First-principles data

crystal; space group; system; functional; sub-direct-gap refractive index n(589 nm); Δn at 589 nm (for hν < direct Eg)
Ba3Sc2F12; P4/mbm; gap: HSE06, wavelength: 589, thickness: 500; r2SCAN with independent particles and HSE06's gap, at 589 nm; 1.555; 0.008